* FrRb2SiF7 (P4/mbm): DFT-r2SCAN unit cell volume (22 atoms) 387.4 Å³